rhombohedral CrMoF₆ in R3̄ by r²SCAN+U -> mean on site force constant (Cr) 448 N/m, mean on site force constant (Mo) 419 N/m, mean on site force constant (F) 148 N/m
tetragonal K₂AlH₅ in P4/mmm by N12 -> lowest optical phonon at the zone centre (negative if imaginary) 92.85 cm⁻¹
tetragonal MgPd₇Te₂ in I4/mmm, neutral Pd interstitial (Pdᵢ), 30-atom cell by r²SCAN+rVV10 -> density of states within about 0.4 eV of the Fermi level 0.446 states/eV per atom
rhombohedral RbLi₂SbI₆ in R3̄ by r²SCAN+rVV10 -> field gradient's asymmetry (Sb) 0.00, quadrupole coupling size (Sb) 5.98 MHz, highest NQR line (Sb) 1.79 MHz, field gradient Vzz (I) 34.1 ×10²¹ V/m², field gradient's asymmetry (I) 0.08, quadrupole coupling size (I) 567 MHz
YZnGa in P63/mmc, (10-10) surface, ending in half a plane of Y over ZnGa by DFT (r2SCAN) -> surface energy 1.70 J/m2
triclinic C₁₂H₁₄Cl₂N₂Pd in P1̄ by r²SCAN+rVV10 -> electron mass (at 6° from [01−1]) 12 m_e, electron mass (at 26° from [1−1−1]) 50 m_e
monoclinic Sr₃Fe₂IrO₉ in C2/m by r²SCAN+U -> calculated band gap 0.31 eV
ZrTlAl2 in P4/mmm by r²SCAN+rVV10 (remark: doubtful: it includes the strain energy of another functional's geometry) -> formation energy -0.18 eV/atom
orthorhombic ScFeGe₂ in Pbam by DFT (r2SCAN) -> bulk modulus 106 GPa
WSSe in R3m, at 2 GPa by DFT (LDA) -> volume 17.5 Å³/atom
tetragonal ZrGeO₄ in I4₁/a, F incorporated on the O sublattice (F_{O}), in the growth that favours it most by r²SCAN with HSE06 band edges -> formation energy with Fermi level in mid gap 0.25 eV
tetragonal Hf₃V₂C₂ in I4/mmm, double counting: fixed, bands: pbesol, kelvin: 300 by PBEsol+DMFT at 300 K with a fixed double counting -> magnetic ions' share of the states at the poorer edge of the gap by DMFT, taken as 0 if there is no gap or a wide band sets it 0.00 %
rhombohedral PdPt₃In₄ in R3 by DFT (r2SCAN) -> interband ε2 (3 eV) 13, interband ε2 (5 eV) 7.5
tetragonal LaZn₂HgSi in I4mm by PET-OMat-S (machine-learned potential) -> lowest optical phonon at the zone centre (negative if imaginary) 58.19 cm⁻¹
LaRhAs2 in Cmcm by DFT (r2SCAN) -> field gradient Vzz (La) 3.22 ×10²¹ V/m², field gradient's asymmetry (La) 0.02, quadrupole coupling size (La) 16.0 MHz, highest NQR line (La) 3.43 MHz, field gradient Vzz (Rh) 4.22 ×10²¹ V/m², field gradient's asymmetry (Rh) 0.90
monoclinic ZrW₂MoC₄ in C2/m by PBEsol+DMFT -> largest lasting moment of a d shell in the paramagnet 0.158 μB, largest instantaneous moment of a d shell 1.737 μB, mass enhancement of the quasiparticles 1.052
orthorhombic InBi₅ in Cmmm by r²SCAN+rVV10 -> plasma frequency 6.33 eV, rms Fermi velocity 9.06 ×10⁵ m/s, resistivity times mean free path 11.8 ×10⁻¹⁶ Ω m², lowest plasma frequency 5.59 eV, highest plasma frequency 6.70 eV, resistivity times mean free path along best axis 10.8 ×10⁻¹⁶ Ω m²
tetragonal Ba₂Sc₂Bi₂P in I4/mmm by r²SCAN+rVV10 -> reflectance (450 nm) 41 %, reflectance (550 nm) 39 %, reflectance (633 nm) 39 %, reflectance (650 nm) 39 %
monoclinic Sr₂CaBiO₆ in C2/m by DFT (r2SCAN) -> net magnetic moment 0.10 μB/atom
orthorhombic Hf₃Co₂Rh in Cmmm by DFT (r2SCAN) -> reflectance (450 nm) 45 %, reflectance (550 nm) 44 %, reflectance (633 nm) 44 %, reflectance (650 nm) 44 %
orthorhombic Ba₅Pd₂AlO₁₁ in Pnma by DFT (r2SCAN) -> magnetisation 0.039 T, spin polarisation at Fermi level -98 %
triclinic C₁₄H₂₈CdN₂O₁₂S₂ in P1̄ by r²SCAN+rVV10 -> mean Bader basin volume (N) 13.0 Å³, mean Bader basin volume (H) 4.4 Å³, mean Bader basin volume (Cd) 14.7 Å³, mean Bader basin volume (C) 11.1 Å³, mean Bader basin volume (O) 17.8 Å³, mean Bader basin volume (S) 3.6 Å³
cubic V₃Te in Pm3̄n by r²SCAN+rVV10 -> volume 14.4 Å³/atom
orthorhombic Pd₂CuAu₃ in Cmmm by DFT (r2SCAN) -> interband ε2 (3 eV) 11, interband ε2 (5 eV) 4.9